Within r2SCAN, Pb16Ti15MoO48 (Fmm2) is found to have a unit cell volume (320 atoms) of 4189 Å³ and a volume per atom of 13.09 Å³.